First-principles data

compound	space group	functional	3d-projected electron count per Ti site in the occupied bands	3p-projected electron count per S site in the occupied bands	VBM-referenced center of mass of the occupied S 3p partial DOS [eV]
Fr2TiS3	Cmcm	r²SCAN+rVV10	2.6	4.9	-1.74